Simulation summary

Compound & Symmetry & Functional & States at the Fermi level [per eV per atom] \\
\hline
tetragonal UIrGa$_5$ & P4/mmm & r²SCAN & 0.18 \\
orthorhombic Hf$_6$NiIr$_5$ & Immm & r²SCAN & 0.57 \\